r²SCAN predicts that orthorhombic In5Rh6Ca (Cmmm) has a permittivity at 633 nm (ε1) of 1.4 and a permittivity at 633 nm (ε2) of 19.